Simulation summary

Ru3Zn2Si2 (I4/mmm) was studied in r2SCAN meta-GGA, where its heat of formation equals -0.44 eV per atom.
Within r2SCAN+rVV10, triclinic C16H26Cl2CoN2O2 (P-1, #2) is found to have a heat of formation of -0.27 eV per atom.
Within r2SCAN meta-GGA, orthorhombic FePd3Cu2 (Cmmm, #65) is found to have a heat of formation of -0.16 eV per atom.
monoclinic Ag2Al2S3Te (C2, #5) was studied in r2SCAN meta-GGA, where its heat of formation equals -0.78 eV per atom.
Within DFT-LDA, tetragonal In4PAsSb2 (I-4, #82) (remark: doubtful: it includes the strain energy of another functional's geometry) is found to have a heat of formation of -0.12 eV per atom.
LaCu6Si2 (P4/mmm) was studied in r2SCAN meta-GGA, where its heat of formation equals -0.29 eV per atom.
Within r2SCAN+rVV10, trigonal Pt2Re2Se5Te3 (P3m1, #156) (remark: doubtful: it includes the strain energy of another functional's geometry) is found to have a heat of formation of 0.02 eV per atom.
Within r2SCAN meta-GGA, a substitutionally disordered alloy of Sc0.25Mn0.75CoSi (Pnma, #62) is found to have a heat of formation of -0.51 eV per atom.
Within r2SCAN meta-GGA, orthorhombic PbUO2(SeO3)2 (Pmc2_1, #26) is found to have a heat of formation of -1.77 eV per atom.
Within r2SCAN+rVV10, monoclinic Dy3NTe3 (P2_1/c, #14) is found to have a heat of formation of -1.80 eV per atom.
ThCr2Si2-type BaPd2As2 (I4/mmm, #139) was studied in r2SCAN meta-GGA, where its heat of formation equals -0.83 eV per atom.
tetragonal BaNi4As3 (P4/mmm, #123) was studied in r2SCAN meta-GGA, where its heat of formation equals -0.55 eV per atom.
Within r2SCAN meta-GGA, tetragonal NiPd12Al3 (P4/mmm, #123) is found to have a heat of formation of -0.44 eV per atom.
orthorhombic Ba5Ga2 (Ibam, #72) was studied in r2SCAN meta-GGA, where its heat of formation equals -0.26 eV per atom.
In the lab, CaFeSi2O6 (C2/c) shows a formation enthalpy of -2839.9 kJ/mol (hedenbergite, 298.15 K). CaFeSi2O6 hedenbergite was studied in r2SCANh, where its heat of formation equals -2.88 eV per atom.
Within r2SCAN meta-GGA, tetragonal Zr3MoSi4O16 (P-4m2, #115) (spin-paired calculation) is found to have a heat of formation of -3.10 eV per atom.
hexagonal YCdSi (P-62m, #189) was studied in PET-OMat-S (machine-learned potential), where its heat of formation equals -0.47 eV per atom.
Within PBEsol+D3, rhombohedral BaSr2Si3O9 (R3m, #160) (remark: doubtful: it includes the strain energy of another functional's geometry) is found to have a heat of formation of -3.16 eV per atom.
monoclinic Ca13Al14 (C2/m, #12) was studied in r2SCAN meta-GGA, where its heat of formation equals -0.30 eV per atom.
monoclinic Mg4Pt2Ga3 (C2/m, #12) was studied in r2SCAN meta-GGA, where its heat of formation equals -0.57 eV per atom.
Within r2SCAN meta-GGA, Sr2Zn4In3Ge (P-4m2) is found to have a heat of formation of -0.34 eV per atom.
Within r2SCAN meta-GGA, orthorhombic Ti6NbRh5 (Immm, #71) is found to have a heat of formation of -0.73 eV per atom.
Co2CrS4 (Imma) was studied in r2SCAN meta-GGA, where its heat of formation equals -0.70 eV per atom.
Within r2SCAN meta-GGA, a substitutionally disordered alloy of Ti5Ge0.75Ga2.25 (P6_3/mcm, #193) is found to have a heat of formation of -0.56 eV per atom.